Calculated properties

Mn2Pd3Zn in P2/m by r2SCAN -> DOS(E_F) 0.14 per eV per atom
Cr(110) on Mo2C(111) (ζ-Fe2N structure) by r2SCAN+rVV10 -> reversible work per unit area to separate the interface into two free surfaces 3.57 J/m2, W_adh (upper limit 2 × metal surface energy) 3.57 J/m2, contact angle 82.0 °, interfacial distance 1.22 angstrom
S2Sn in Fd-3m, at 600 K by r2SCAN -> third-order force as a percentage of the second-order force for classical thermal displacements 22, four-phonon scattering as a percentage of all scattering of heat-carrying phonons 7, percentage contribution of tunneling to thermal conductivity 10
monoclinic Al2O3(100)/CdBr2(0001) [4H polytype] junction by r2SCAN+rVV10 -> work per unit area to separate the interface into two free surfaces 0.24 J/m2, shortest film–substrate distance 3.22 angstrom, potential step due to the interface dipole 0.02 eV
AgMgO8S2 in P2_1/c by r2SCAN -> total magnetic moment per atom 0.00 μB per atom
BrO4Y3 in Cmcm, Y_i defect by r2SCAN with HSE06 band edges -> (3+/2+) triple donor level above the valence band 4.31 eV, (3+/2+) triple donor level below the conduction band 1.46 eV, (2+/+) double donor level above the valence band 4.54 eV, (2+/+) double donor level below the conduction band 1.24 eV, (+/0) donor level above the valence band 5.49 eV, (+/0) donor level below the conduction band 0.28 eV
Au2TiZn3 in C2/m by r2SCAN -> plasma frequency 3.25 eV, v_F,rms 4.36 ×10⁵ m/s, ρλ 21.7 ×10⁻¹⁶ Ω m², minimum plasma energy ħω_p 1.91 eV, maximum plasma frequency 4.46 eV, electrical resistivity times electron mean free path (ρ·λ) for transport along the best axis 11.6 ×10⁻¹⁶ Ω m²
luzonite-type Ga0.75Al0.25As, electron transport by r2SCAN+SOC -> peak thermoelectric power factor per relaxation time at 300 K for a thermopower magnitude of 100 μV/K or more 6.0 ×10¹⁰ W/(m K² s), peak thermoelectric power factor per relaxation time at 600 K for a thermopower magnitude of 100 μV/K or more 23 ×10¹⁰ W/(m K² s)
C5A3 (Al6Ca5O14), at 600 K by r2SCAN -> 50% thermal conductivity accumulation frequency 64 cm^-1, 90% thermal conductivity accumulation frequency 377 cm^-1
calcite-type CO3Zn, v_O defect by HSE06 -> (-/2-) double acceptor level above the valence band 5.55 eV, (-/2-) double acceptor level below the conduction band 0.28 eV
D019 Co3Mo by r2SCAN -> volume dependence of the magnetic moment, ∂ln m/∂ln V 2.50, hydrostatic bulk modulus 227 GPa
Cl18Nb6Sc in R-3 by HSE06 -> calculated band gap E_g 0.63 eV
orthorhombic N2SiZn in Pna2_1, at 600 K by r2SCAN -> median mean free path Λ of thermal energy carriers 240 nm, median group velocity v_g of the heat carriers 4.7 km s⁻¹, median τ of heat-carrying phonons 42 ps
GaGeSr2 in P2_1/m by r2SCAN -> Im ε_inter at ħω = 3 eV 11, Im ε_inter at ħω = 5 eV 5.8
ScRhIn2 in I4/mmm by r2SCAN -> calculated band gap E_g 0.00 eV
BaBiMgSb in I4/mmm by r2SCAN+rVV10 -> closest Mg–Bi contact distance 2.94 angstrom, Sb–Sb nearest-neighbor distance 3.25 angstrom, closest Ba–Sb contact distance 3.57 angstrom
RuAl2 in I4/mmm, Cd substituting for Al, 1 in 32 by SCAN -> energy of substitution 2.22 eV
GeS3Tl in P-31m by PET-OMAD-S+D3(BJ) (machine-learned potential) -> Voigt–Reuss–Hill shear modulus 17.81 GPa, Young's modulus (Voigt–Reuss–Hill average) 46.96 GPa, elastic stiffness c11 96.13 GPa, elastic stiffness c12 41.50 GPa, elastic stiffness c13 20.76 GPa, elastic stiffness c33 53.75 GPa
CuS8Sc5 in F-43m, electron transport by HSE06+SOC -> maximum S²σ/τ at 300 K 12 ×10¹⁰ W/(m K² s), maximum S²σ/τ at 600 K 33 ×10¹⁰ W/(m K² s), maximum S²σ/τ at 900 K 54 ×10¹⁰ W/(m K² s)
Li4InBr5 in P3m1 by r2SCAN+rVV10 -> distance to the convex hull 57 meV atom⁻¹, cohesive energy 3.13 eV atom⁻¹, density ρ 3.29 g/cm^3
AsPt5Zr in P4/mmm by r2SCAN -> volume-normalised absorption cross-section of a small spherical particle in water over 400–700 nm 9.1 μm²/μm³, volume-normalised absorption cross-section of a small spherical particle in water over 700–1350 nm 3.6 μm²/μm³
bixbyite In2O3 in Ia-3, Ga on In's site next to interstitial F by HSE06 (remark: Ga_In–F_i(+2) can rearrange into a lower defect; Ga_In–F_i(+1) can rearrange into a lower defect; Ga_In–F_i(+1) is lower with its parts further apart; Ga_In–F_i can rearrange into a lower defect) -> (2+/+) double donor level above the valence band 0.23 eV, (2+/+) double donor level below the conduction band 2.38 eV
Cl8Cu2NaTh in P-1 by r2SCAN+rVV10 -> total magnetic moment per atom 0.00 μB per atom
Al2MoTi3 in P-3m1, -0.75% uniaxial strain along [0001] by PET-OMAD-S (machine-learned potential) -> strain energy 0.610 meV atom⁻¹, uniaxial stress (+ tensile, − compressive) -1.628 GPa
ordered Hf0.5Zr0.5PdSn in Pm by r2SCAN -> calculated band gap E_g 0.52 eV
Ba2PN3 in Cmcm by r2SCAN -> E_g (r2SCAN, no SOC) 1.87 eV
ordered ZnGe0.5Si0.5N2 in P2_1, P_Si defect by HSE06 -> (+/0) donor level above the valence band 4.12 eV, (+/0) donor level below the conduction band 0.04 eV
ZnCN2 in I-42d, N vacancy, in equilibrium with the phases into which the crystal would decompose by r2SCAN with HSE06 band edges -> formation energy at the VBM for charge state +1 -0.34 eV, formation energy at the VBM for charge state 0 2.82 eV, formation energy at the VBM for charge state -1 6.12 eV, formation energy at the VBM for charge state -2 10.87 eV
AgRh2Si in P4/mmm by HSE12s -> calculated band gap E_g 0.00 eV
CuYZn2 in Cmcm by r2SCAN -> compression modulus 88 GPa
GeLi4O6Rh in C2 by r2SCAN -> electron effective mass m* 18.00 m0
non-crystalline (SiO2)0.614(Li2O)0.205(GeO2)0.181 by r2SCAN+rVV10 (remark: a learned potential made the glass; this method failed its lab check; its conductivities tend to be low) -> thermal conductivity (Allen-Feldman, 600 K) 1.06 W/m·K